Formula, Space group, System, Method, Result
Zr6NiN4, Cmcm, -, r2SCAN, bare conduction-electron plasma energy E_p 3.21 eV; smallest principal Drude plasma energy ħω_p 2.47 eV; lowest plasmon energy 15.79 eV; −Re(ε)/Im(ε) at a wavelength of 633 nm 0.32; solar absorptance of an opaque sample 40 %; T_lum (film thickness 10 nm) 30 %
AlS, P63/mmc, "temperature: 300, carriers: holes, doping: 19", r2SCAN, calculated E_CBM − E_VBM of the bands used 1.88 eV
Co6BaS8, R-3, -, r2SCAN, formation energy from the elements -0.65 eV per atom
MoCaSr2O6(001) surface, P21/c, "outermost layer 2 O, subsurface CaMo, from the bulk band edges", HSE06, surface EA 2.98 eV
ReGaSi, P4/nmm, -, r2SCAN, electron Fröhlich coupling constant 0.403; E_b (electron polaron) 15 meV; electron polaron effective mass 0.55 m₀; ⟨ħω_LO⟩ 38 meV
Cd2Hg3STe4, Cm, -, N12, lowest zone-center optical phonon frequency (negative if imaginary) 16.94 cm-1
triclinic RuP4, -, "O_P, 2i, frac. coords. 0.27 0.43 0.45, growth conditions minimizing the defect's E_form", r2SCAN with HSE06 band edges, "formation energy (charge +1, Fermi level at VBM) 1.28 eV; formation energy (charge 0, Fermi level at VBM) 2.35 eV; formation energy (charge -1, Fermi level at VBM) 3.79 eV; formation energy (charge -2, Fermi level at VBM) 6.05 eV; formation energy (charge -3, Fermi level at VBM) 8.48 eV"
Sn3PdMg, C2/m, -, r2SCAN, stiffness matrix element C46 -2.2 GPa